compound & space group & case & functional & remark & result \\
\hline
NbTi2SnS8 & C2 & In substituting for Ti (site 1 of 2), 1 in 8 & HSEsol & - & average DOS within approximately ±0.4 eV of the Fermi level 0.184 states/eV per atom \\
SiBO$_x$N$_y$ glass (Si:B = 89:11, O:N = 38:62) & - & - & r2SCAN+rVV10 & a learned potential made the glass & site-averaged B Born charge 2.06 e; site-averaged N Born charge -2.23 e; site-averaged O Born charge -1.92 e; site-averaged Si Born charge 3.27 e \\
Sc23MoTeSe23S24 & P1 & - & r2SCAN & the magnetic order is undecided & maximum on-site magnetic moment 1.90 μ_B; magnetization 0.02 T; energy of the lowest non-ferromagnetic order relative to the ferromagnetic state 0.0 meV per magnetic atom \\
cesium rubidium potassium chloride CsRb$_2$K$_3$Cl$_6$ & #12 & - & r2SCAN+rVV10 & - & magnitude of e²qQ/h at the Rb site 5.70 MHz; highest-frequency Rb NQR line 2.89 MHz \\
Nb$_2$La$_3$N$_5$Se$_2$(103) surface & #139 & terminated by a half layer of La over Se & r2SCAN & - & displacement of surface lanthanum atoms away from the middle of the slab -0.44 angstrom \\
La2Nb2O7 & Fd-3m & u: 2.8, j: 0.48, double counting: following, bands: r2scan, kelvin: 600 & r2SCAN+DMFT at 600 K with U = 2.8 eV and J = 0.48 eV & - & magnetic-ion PDOS normalized to the total DOS at the poorer DMFT gap edge (0 when the gap is absent or determined by a wide band) 0.00 % \\
magnesium iridium palladium boride MgIrPd$_2$B & #123 & - & r2SCAN & - & width of the hyperbolic region 0.00 eV; mean imaginary part of the interband dielectric function from 800 to 2500 nm 37 \\
InSbBr$_6$ & #5 & - & r2SCAN+rVV10 & - & hole effective mass along a direction 11° from [101] 1.0 m_e; effective mass of holes in the b direction 3.3 m_e; hole effective mass along a direction 12° from [10−1] 3.4 m_e \\